DFT results

When CaLaIrO6 (P-31c, No. 163) is calculated with r²SCAN, the average spin moment per Ir atom including induced moments is 1.97 μ_B. We ran r²SCAN on Sr2YRuO6 (P21/c, No. 14) and found that its average spin moment per Ru atom including induced moments is 2.92 μ_B. When EuIrIn4 (Cmcm, No. 63) is calculated with r2SCAN+U, the average spin moment per Eu atom including induced moments is 7.12 μ_B. When TbNi4Au (F-43m, No. 216) is calculated with r²SCAN, the average spin moment per Ni atom including induced moments is 0.35 μ_B. We ran r2SCAN+U on HgNi2F6 (P-31m, No. 162) and found that its average spin moment per Ni atom including induced moments is 2 μ_B. When YTiSb (I4/mmm, No. 139) is calculated with r²SCAN, the average spin moment per Ti atom including induced moments is 1.84 μ_B. We ran r2SCAN+U on Mo2Si4O7(PO4)4 (P-1, No. 2) and found that its average spin moment per Mo atom including induced moments is 1 μ_B. When CaAg3Fe4O12 (Im-3, No. 204) is calculated with r²SCAN, the average spin moment per Fe atom including induced moments is 4.46 μ_B. We ran r2SCAN+U on SrCuP2O7 (P21/c, No. 14) and found that its average spin moment per Cu atom including induced moments is 1 μ_B. When RaLa2Cr2TiO9 (Cmmm, No. 65) is calculated with r²SCAN, the average spin moment per Cr atom including induced moments is 2.93 μ_B. When Mg2FeWO6 (P1, No. 1) is calculated with r2SCAN+U (remark: Some of its fitted couplings may be false, so none of these values can be relied on), the average spin moment per Fe atom including induced moments is 4 μ_B. We ran r²SCAN on Ag3IrO4 (P4122, No. 91) and found that its average spin moment per Ir atom including induced moments is 1.75 μ_B. When La2ScAs2 (P4/mbm) is calculated with r²SCAN, the average spin moment per Sc atom including induced moments is 0.63 μ_B. We ran r²SCAN on HgMnS2 (R-3m, No. 166) and found that its average spin moment per Mn atom including induced moments is 3 μ_B. We ran r2SCAN+U+rVV10 on MnHfBr6 (P-31c) and found that its average spin moment per Mn atom including induced moments is 5 μ_B. When Cu(IO3)2 (P21) is calculated with r²SCAN, the average spin moment per Cu atom including induced moments is 1 μ_B. When NiMn3O8 (R-3m, No. 166) is calculated with r2SCAN+U+rVV10, the average spin moment per Mn atom including induced moments is 3 μ_B. We ran r²SCAN on CoRuO4 (P21/c, No. 14) and found that its average spin moment per Co atom including induced moments is 3.25 μ_B and its average spin moment per Ru atom including induced moments is 2.04 μ_B. When Li5NiCl8 (Cmmm, No. 65) is calculated with r2SCAN+U, the average spin moment per Ni atom including induced moments is 1 μ_B. We ran r2SCAN+U on FeHfF6 (P-1, No. 2) and found that its average spin moment per Fe atom including induced moments is 4 μ_B. We ran r2SCAN+U on Ba3CuPtO6 (C2/c, No. 15) and found that its average spin moment per Cu atom including induced moments is 1 μ_B. When K3ZnNi2F9 (P4/mmm, No. 123) is calculated with r2SCAN+U, the average spin moment per Ni atom including induced moments is 2 μ_B. We ran r²SCAN on Li6IrO6 (R-3, No. 148) and found that its average spin moment per Ir atom including induced moments is 3 μ_B. We ran r2SCAN+U on Cu5Cr2O2(PO4)4 (C2/m, No. 12) and found that its average spin moment per Cr atom including induced moments is 3 μ_B.